Compound; Space group; Method; Remark; Total magnetic moment [μB/formula unit]
monoclinic iron(III) oxide bromide; P2/c; LDA; -; 0.00
NaBiTi2O6; Pmc21; r2SCAN; -; 0.00
rhombohedral ScTi2Mo2Tc2; R-3m; r2SCAN; -; 0.00
monoclinic yttrium monosilicate; C2/c; HSE06; -; 0.00
Cu2ZnAl2Se5; C222; r2SCAN; -; 0.00
Sr2OBr2; Ibam; r2SCAN; -; 0.00
CrVCN; P4/mmm; LDA; doubtful; 0.00
hexagonal PrH3O3; -; HSEsol; other calculations of this phase find no net moment; 2.00
HfTiV2S8; Cmm2; AM05; another spin order may be lower; 0.74
NaCrNbO5; C2/c; r2SCAN; another spin order may be lower; 2.0
orthorhombic Cs2Sb3; Fmmm; r2SCAN+rVV10; -; 0.00
monoclinic LaCr3; C2/m; r2SCAN; -; 0.00